r2SCAN+U gives monoclinic SrCaMnGaO5 (space group C2) a shear modulus of 64.5 GPa, a Young's modulus of 166 GPa, a Poisson ratio of 0.29, a density of 4.80 g/cm³, a hydrostatic bulk modulus of 132 GPa and a universal anisotropy index of 0.18.
In experiments on MgSO3·6H2O (R3), the density is 1.725 g/cm³ (hexagonal). r2SCAN+rVV10 predicts that rhombohedral MgSO3·6H2O (space group R3) has a shear modulus of 11.6 GPa, a Young's modulus of 31.4 GPa, a Poisson ratio of 0.36, a density of 1.78 g/cm³, a hydrostatic bulk modulus of 31.6 GPa and a universal anisotropy index of 1.2.
r2SCAN+rVV10 gives Cu3Zn(OH)6Cl2 (space group P-3m1) a shear modulus of 26.3 GPa, a Young's modulus of 67.8 GPa, a Poisson ratio of 0.29, a density of 3.72 g/cm³, a hydrostatic bulk modulus of 50.1 GPa and a universal anisotropy index of 0.58.
r2SCAN+U gives tetragonal Sr3Fe2O7 (space group I4/mmm) a shear modulus of 80.8 GPa, a Young's modulus of 203 GPa, a Poisson ratio of 0.26, a density of 5.41 g/cm³, a hydrostatic bulk modulus of 139 GPa and a universal anisotropy index of 0.04.
r²SCAN predicts that triclinic In2O(PO4) (space group P-1) has a shear modulus of 51.9 GPa, a Young's modulus of 133 GPa, a Poisson ratio of 0.28, a density of 5.64 g/cm³, a hydrostatic bulk modulus of 94.4 GPa and a universal anisotropy index of 0.67.
GGA-PBEsol gives tetragonal W19MoSi4 (space group P4/mmm) a shear modulus of 164.8 GPa and a Young's modulus of 418 GPa.
r²SCAN gives orthorhombic Ni7Pt3 (space group Pmm2) a shear modulus of 88.3 GPa, a Young's modulus of 234 GPa, a Poisson ratio of 0.32, a density of 13.6 g/cm³, a hydrostatic bulk modulus of 221 GPa and a universal anisotropy index of 1.2.
r²SCAN predicts that tetragonal CrRh3Zn2 (space group P4/mmm) has a shear modulus of 79.9 GPa, a Young's modulus of 212 GPa, a Poisson ratio of 0.32, a density of 10.2 g/cm³, a hydrostatic bulk modulus of 199 GPa and a universal anisotropy index of 1.6.
r2SCAN+rVV10 predicts that monoclinic Bi2AsS2 (space group C2/m) has a shear modulus of 22.7 GPa, a Young's modulus of 57.0 GPa, a Poisson ratio of 0.25, a density of 7.19 g/cm³, a hydrostatic bulk modulus of 37.3 GPa and a universal anisotropy index of 1.2.
r2SCAN+U+rVV10 predicts that monoclinic VOF4 (space group P2_1/m) has a shear modulus of 9 GPa and a Young's modulus of 24 GPa.
r²SCAN gives triclinic Sr2B2O5 (strontium pyroborate) (space group P-1) a shear modulus of 28.6 GPa, a Young's modulus of 75.8 GPa, a Poisson ratio of 0.32, a density of 3.64 g/cm³, a hydrostatic bulk modulus of 64.2 GPa and a universal anisotropy index of 2.7.
r²SCAN predicts that triclinic Y4Zr3O12 (space group P1) has a shear modulus of 79.3 GPa, a Young's modulus of 207 GPa, a Poisson ratio of 0.30, a density of 5.48 g/cm³, a hydrostatic bulk modulus of 174 GPa and a universal anisotropy index of 0.30.
r²SCAN predicts that orthorhombic HfNb2C2 (space group Immm) has a shear modulus of 138 GPa, a Young's modulus of 341 GPa, a Poisson ratio of 0.23, a density of 9.28 g/cm³, a hydrostatic bulk modulus of 211 GPa and a universal anisotropy index of 0.52.
r²SCAN gives monoclinic LaMoN3 (space group C2/c) a shear modulus of 38 GPa and a Young's modulus of 100 GPa.
r²SCAN gives orthorhombic TiPdPt4 (space group Cmmm) a shear modulus of 89.5 GPa, a Young's modulus of 239 GPa, a Poisson ratio of 0.34, a density of 17.2 g/cm³, a hydrostatic bulk modulus of 244 GPa and a universal anisotropy index of 0.51.
GGA-PBEsol predicts that tetragonal HfTi3Nb4 (space group P-4m2) has a shear modulus of 23 GPa and a Young's modulus of 65 GPa.
r²SCAN gives orthorhombic HfZr3C4 (space group Cmmm) a shear modulus of 178 GPa and a Young's modulus of 426 GPa.
r²SCAN gives orthorhombic Cr5Mn (space group Cmmm) a shear modulus of 95.8 GPa, a Young's modulus of 199 GPa, a Poisson ratio of 0.04, a density of 6.56 g/cm³, a hydrostatic bulk modulus of 71.0 GPa and a universal anisotropy index of 0.16.
r²SCAN gives tetragonal HfPd7Ge2 (space group I4/mmm) a shear modulus of 61.6 GPa, a Young's modulus of 165 GPa, a Poisson ratio of 0.34, a density of 11 g/cm³, a hydrostatic bulk modulus of 169 GPa and a universal anisotropy index of 0.31.
r²SCAN predicts that Ni3VSe4 (space group P-43m) has a shear modulus of 22.4 GPa, a Young's modulus of 57.3 GPa, a Poisson ratio of 0.28, a density of 5.62 g/cm³, a hydrostatic bulk modulus of 43.4 GPa and a universal anisotropy index of 0.33.
Experiment gives RuSi (cubic) a density of 8.246 g/cm³. r²SCAN predicts that monoclinic RuSi (ruthenium monosilicide) (space group C2/m) has a shear modulus of 121 GPa, a Young's modulus of 313 GPa, a Poisson ratio of 0.30, a density of 8.45 g/cm³, a hydrostatic bulk modulus of 257 GPa and a universal anisotropy index of 0.34.
r2SCAN+rVV10 gives tetragonal MgBeSe2 (space group I-42d) a shear modulus of 30 GPa and a Young's modulus of 77 GPa.
r2SCAN+rVV10 gives monoclinic La6P5Te (space group C2/m) a shear modulus of 45.2 GPa, a Young's modulus of 113 GPa, a Poisson ratio of 0.25, a density of 5.40 g/cm³, a hydrostatic bulk modulus of 75.4 GPa and a universal anisotropy index of 0.90.
r²SCAN predicts that Ca3AgGa2 (space group Cmmm) has a shear modulus of 22.9 GPa, a Young's modulus of 58.1 GPa, a Poisson ratio of 0.27, a density of 4.15 g/cm³, a hydrostatic bulk modulus of 41.8 GPa and a universal anisotropy index of 1.9.
r²SCAN gives ErPt3Al5 (space group Pnma) a shear modulus of 46.8 GPa, a Young's modulus of 127 GPa, a Poisson ratio of 0.35, a density of 9.71 g/cm³, a hydrostatic bulk modulus of 144 GPa and a universal anisotropy index of 0.45.
r2SCAN+rVV10 gives rhombohedral Mn2CrVTe6 (space group R3) a shear modulus of 27.1 GPa, a Young's modulus of 70.3 GPa, a Poisson ratio of 0.30, a density of 6.38 g/cm³, a hydrostatic bulk modulus of 58.1 GPa and a universal anisotropy index of 0.22.
r²SCAN gives SrPo (space group Fm-3m) a shear modulus of 20 GPa and a Young's modulus of 49 GPa.
r²SCAN predicts that tetragonal Rh2TlAs2 (space group P4/nmm) has a shear modulus of 12 GPa and a Young's modulus of 34 GPa.
r²SCAN predicts that tetragonal In5Se (space group P4/mmm) has a shear modulus of 10.0 GPa, a Young's modulus of 27.3 GPa, a Poisson ratio of 0.36, a density of 6.89 g/cm³, a hydrostatic bulk modulus of 33.3 GPa and a universal anisotropy index of 1.9.
r2SCAN+U gives orthorhombic Sr4FeSbO8 (space group Cmmm) a shear modulus of 67.1 GPa, a Young's modulus of 171 GPa, a Poisson ratio of 0.27, a density of 5.51 g/cm³, a hydrostatic bulk modulus of 122 GPa and a universal anisotropy index of 0.10.
r2SCAN+U predicts that orthorhombic NiCoFeO4 (space group Imma) has a shear modulus of 79.9 GPa, a Young's modulus of 212 GPa, a Poisson ratio of 0.32, a density of 5.73 g/cm³, a hydrostatic bulk modulus of 200 GPa and a universal anisotropy index of 0.30.
r²SCAN gives monoclinic Rb2Ti6O13 (rubidium hexatitanate) (space group C2/m) a shear modulus of 61.0 GPa, a Young's modulus of 158 GPa, a Poisson ratio of 0.30, a density of 4.05 g/cm³, a hydrostatic bulk modulus of 125 GPa and a universal anisotropy index of 0.57.